Computed values

CsKCl₂ in R3̄m was studied in r²SCAN+rVV10, where its nearest neighbours (K–Cl) equals 3.16 Å and its nearest neighbours (Cs–Cl) equals 3.42 Å.
Within r²SCAN, LaYCu₂O₂Se₂ in P4mm is found to have a nearest neighbours (Y–O) of 2.25 Å, a nearest neighbours (La–O) of 2.37 Å and a nearest neighbours (Cu–Se) of 2.49 Å.
Within r²SCAN+rVV10, C₂H₅F₆N₂Sb in P2₁/c is found to have a nearest neighbours (N–H) of 1.02 Å, a nearest neighbours (C–H) of 1.09 Å, a nearest neighbours (C–N) of 1.15 Å and a nearest neighbours (Sb–F) of 1.89 Å.
C₄H₁₄Cl₂N₂O in C2/c was studied in r²SCAN+rVV10, where its nearest neighbours (H–O) equals 0.97 Å, its nearest neighbours (H–N) equals 1.03 Å, its nearest neighbours (C–H) equals 1.09 Å and its nearest neighbours (H–Cl) equals 2.09 Å.